Simulation summary

Within PBEsol, β-Mn-type Mo<sub>3</sub>Al<sub>2</sub>C is found to have a unit-cell volume (24 atoms) of 317.3 Å³ and a volume per atom of 13.22 Å³.
Within r²SCAN+rVV10, TiW<sub>3</sub>S<sub>6</sub>Se<sub>2</sub> in R-3m, No. 166 is found to have a unit-cell volume (hexagonal axes, 36 atoms) of 667.1 Å³ and a volume per atom of 18.53 Å³.